| Compound | Symmetry | Case | Theory | Remark | Result |
|---|---|---|---|---|---|
| Hf3PO | Cmcm | - | optPBE-vdW | - | formation energy -1.63 eV per atom |
| Cs3Rb2OsO6 | C2/m | - | r²SCAN | - | valence-band effective DOS at 300 K 4.2e+20 cm⁻³; ΔE to next VB (same spin) 1.70 eV; ΔE to VB top of opposite spin 1.48 eV |
| ZrTiO4 | I4_1/a | electrons in the conduction band | HSE06 with spin–orbit coupling | - | Seebeck coefficient S at T = 300 K and doping concentration 1e+18 cm⁻³ -727 μV K⁻¹; Seebeck coefficient S at T = 300 K and doping concentration 1e+19 cm⁻³ -528 μV K⁻¹; Seebeck coefficient S at T = 300 K and doping concentration 1e+20 cm⁻³ -330 μV K⁻¹; Seebeck coefficient S at T = 300 K and doping concentration 1e+21 cm⁻³ -136 μV K⁻¹ |
| AgHg2NpO6 | P-1 | - | r²SCAN+rVV10 | - | calculated Eg (direct) 0.31 eV; calculated SOC-corrected band gap 0.20 eV |
| Sr3Ga4O9 | P-1 | Cl on O's site, site 2i at 0.3 0.64 0.91 | r²SCAN with HSE06 band edges | - | (+/−) level relative to the valence band maximum 3.58 eV; (+/−) level's depth below the conduction band minimum 1.05 eV |
| (101) layered perovskite Li2La2Ti3O10 surface | - | outermost layer O, subsurface La, from the bulk band edges | HSE06 | - | VBM depth below vacuum 5.76 eV |
| YCuO3 | Pnma | Va_O[0] center (next to 1 Cu), 40-atom cell | HSE06 | doubtful: a hybrid seldom loses a moment, so this one has probably kept a false state from its start | calculated largest energy gap near the Fermi level 0.745 eV; calculated electronic gap between occupied and empty levels 0.745 eV; cell spin magnetic moment 0.000 μ_B; maximum spin magnetic moment on a single atom 0.645 μ_B |
| In2NAs | Pmc2_1 | Va_In[0] center (site 1 of 2), 32-atom cell | r²SCAN | - | mean density of states in a window of roughly ±0.4 eV centred on EF 0.296 states/eV per atom |